Simulation summary

Calculations on Ni2SrBaAs4 (space group #38) with r²SCAN yield an elastic constant (C11) of 130 GPa, an elastic constant (C12) of 55.7 GPa, an elastic constant (C13) of 48.4 GPa, an elastic constant (C22) of 114 GPa, an elastic constant (C23) of 46.2 GPa and an elastic constant (C33) of 137 GPa.
Calculations on WCa2O5 (space group #5) with r²SCAN yield an electron density of states mass of 4.4 m_e, an effective density of conduction states at 300 K of 2.3e+20 per cm³, a distance to the next conduction band of 0.23 eV, a hole mass of 2.7 m_e, a hole density of states mass of 4.4 m_e and an effective density of valence states at 300 K of 2.3e+20 per cm³.
Calculations on GaPtHf (space group #189) with r²SCAN yield a nearest neighbours (Pt–Ga) of 2.59 Å and a nearest neighbours (Hf–Pt) of 2.81 Å.
Calculations on Bi3YLa2 (space group #71) with r²SCAN+rVV10 yield a field gradient Vzz (La) of -0.92 ×10²¹ V/m², a field gradient's asymmetry (La) of 0.35, a quadrupole coupling size (La) of 4.61 MHz, a highest NQR line (La) of 0.975 MHz, a field gradient Vzz (Y) of 1.81 ×10²¹ V/m² and a field gradient's asymmetry (Y) of 0.08.
Calculations on RuLiKF6 (space group #149) with r²SCAN yield a mean Bader charge (K) of 0.93 e, a mean Bader charge (Li) of 0.92 e, a mean Bader charge (Ru) of 2.20 e and a mean Bader charge (F) of -0.67 e.
With r²SCAN+rVV10, we obtain for Bi3Ag2NaSe6 (space group #12) an energy above hull of 7 meV/atom, a cohesive energy of 3.11 eV/atom, a density of 7.43 g/cm³ and a formation energy with spin-orbit coupling of -0.432 eV/atom.
With B3LYP, we obtain for B20 RuGe a lattice constant a of 4.922 Å. Experiment gives it a = 4.846 Å (FeSi type, x-ray diffraction).
Calculations on NiBa3 (space group #65) with r²SCAN+rVV10 (remark: elastically unstable) yield an elastic constant (C11) of 23.7 GPa, an elastic constant (C12) of 9.4 GPa, an elastic constant (C13) of 3.9 GPa, an elastic constant (C22) of 17.6 GPa, an elastic constant (C23) of 4.3 GPa and an elastic constant (C33) of 27.2 GPa.